compound  space group  functional  remark  result
WTaS$_4$  P$\bar{6}$m2, no. 187  r²SCAN+D3(BJ)  -  volume of the unit cell 112.1 Å³; number of formula units Z 1
BaSrZnAsSb  Pm, no. 6  rev-vdW-DF2  -  volume of the unit cell 335.4 Å³; number of formula units Z 2
Sr$_2$Pb$_2$BiAs$_2$Cl$_3$  Cm, no. 8  PET-MAD-S 1.6 (machine-learned potential)  -  volume of the unit cell 609.9 Å³; number of formula units Z 2; volume per atom 30.50 Å³
β-V$_2$O$_5$  P2$_1$/m, no. 11  PET-OMAD-S+D3(BJ) (machine-learned potential)  -  volume of the unit cell 153.2 Å³; number of formula units Z 2
Hf2Co3  Cmce  DFT-r2SCAN  -  volume of the unit cell 297.6 Å³; number of atoms in the cell 20
Sc$_6$AlGaO  F$\bar{4}$3m, no. 216  SCAN+rVV10  -  volume of the unit cell (36 atoms) 673.0 Å³
K$_2$GeBr$_6$  P4/mnc, no. 128  PET-OMat-S (machine-learned potential)  -  volume of the unit cell 604.5 Å³; number of atoms in the cell 18
La$_4$SnP  P4/mmm, no. 123  MS2  -  volume of the unit cell 193.6 Å³; number of formula units Z 1
NiPtSi2  Pmc21  SevenNet-l3i5 (machine-learned potential)  -  volume of the unit cell (Z = 2) 109.4 Å³; volume per atom 13.67 Å³
GeNi$_3$Si$_2$  P4mm, no. 99  DFT (LDA)  -  volume of the unit cell 73.70 Å³; number of atoms in the cell 6
ZrTaIr$_2$  Pm, no. 6  SevenNet-l3i5 (machine-learned potential)  -  volume of the unit cell (4 atoms) 69.84 Å³
Hf$_4$Zr$_2$SiGeO$_{16}$  P$\bar{4}$m2, no. 115  MACE-MPA-0+D3(BJ) (machine-learned potential)  -  volume of the unit cell (24 atoms) 296.5 Å³; volume per atom 12.35 Å³
NaCaSb  P$\bar{6}$2m, no. 189  r²SCAN+rVV10  -  volume of the unit cell (Z = 3) 256.6 Å³
VSiCSn  Pmm2, no. 25  DFT-PBEsol  not the ground state; doubtful  volume of the unit cell 62.92 Å³; number of formula units Z 1
Rb$_2$Ge$_2$Se$_5$  P$\bar{4}$3m, no. 215  r²SCAN+rVV10  -  volume of the unit cell 676.6 Å³; number of atoms in the cell 18
Pb$_4$ZnSe$_3$Te$_2$  R$\bar{3}$m, no. 166  DFT-PBEsol  -  volume of the unit cell (hexagonal axes, Z = 3) 841.3 Å³
LuInS2  R-3m  r²SCAN+rVV10  -  volume of the unit cell (hexagonal axes) 289.3 Å³; number of formula units Z 3
SrAuZn$_3$  Fmm2, no. 42  PET-OMat-S (machine-learned potential)  -  volume of the unit cell (Z = 4) 429.2 Å³
Ba$_2$AuSi  R3m, no. 160  PET-MAD-S 1.6 (machine-learned potential)  -  volume of the unit cell (hexagonal axes) 478.3 Å³; number of atoms in the cell 12
Fe4Co2PtNi  C2/m  EAM (force field)  -  volume of the unit cell (Z = 2) 184.4 Å³; volume per atom 11.52 Å³
Mg$_2$HfZr$_2$  I4/mmm, no. 139  DFT-r2SCAN  -  volume of the unit cell 226.3 Å³; number of formula units Z 2
TaNb$_3$Te$_8$  P$\bar{6}$m2, no. 187  r²SCAN+rVV10  -  volume of the unit cell (12 atoms) 330.2 Å³
CsKPdCl4  Pmmm  DFT-PBEsol  -  volume of the unit cell 226.0 Å³; number of atoms in the cell 7; volume per atom 32.29 Å³
Al$_3$Nb$_3$N$_8$  R$\bar{3}$m, no. 166  DFT-PBE  -  volume of the unit cell (hexagonal axes) 462.0 Å³; number of formula units Z 3